Q: What does HSE06 give for the (110) surface plane of Hf2Nb2CN3 (space group No. 10) (10.7 Å film)?
A: The density of states within about 0.2 eV of the Fermi level is 0.244 states/eV per atom.